Calculated properties

Q: What does r2SCAN give for a pair made of a strontium dopant on a hafnium site and a barium dopant on a hafnium site in m-HfO$_2$?
A: The metastable (2-/-) defect level above the top of the valence band is 0.67 eV, the metastable (3-/2-) defect level above the top of the valence band is 1.33 eV and the metastable (4-/3-) defect level above the top of the valence band is 1.37 eV.

Task: estimate the r2SCAN result for a neutral vacant strontium site in Ga$_2$Sr$_4$O$_7$ (P2$_1$/c) (4e site (0.09, 0.21, 0.99), under Sr-rich conditions).
Answer: energy of formation 8.3 eV

Q: What does HSE06, as a correction to r2SCAN+rVV10 give for the (100) surface plane of GaIn$_7$Sb$_8$ (P$\bar{4}$m2)?
A: The surface IP (HSE06) is 4.74 eV and the E$_{vac}$ − E$_{CBM}$ (HSE06, most stable face) is 4.12 eV.

Q: What does r2SCAN+rVV10 give for InTaO$_4$(010) [P2/c] deposited on GeS(001) [Pnma]?
A: The work of separation W$_{sep}$ is 0.45 J/m2, the shortest film–substrate distance is 2.05 Å and the interface dipole Δ is 0.04 eV.

Q: What does r2SCAN+U give for Fe$_3$CuNa$_3$O$_8$ (R$\bar{3}$m)?
A: The volume is 11 Å3/atom.

Task: estimate the r2SCAN result for TiPtO$_4$ (I4$_1$md) (evaluated at temperature T = 600 K).
Answer: phonon frequency at 50% of cumulative κ$_{lat}$ (grain size 100 nm) 90 cm⁻¹ and phonon frequency at 90% of cumulative κ$_{lat}$ (grain size 100 nm) 210 cm⁻¹

Task: estimate the r2SCAN result for Bi9Si6O26 (P1).
Answer: d$_{NN}$(Si–O) 1.60 Å and d$_{NN}$(Bi–O) 2.12 Å

Task: estimate the TPSS result for a neutral vacant silicon site (site 2 of 2) in Sn$_3$Ge$_9$Si$_2$ (P1) (28-atom supercell, referenced to the pure elements) (remark: doubtful: it includes the strain energy of another functional's geometry).
Answer: energy of formation 1.1 eV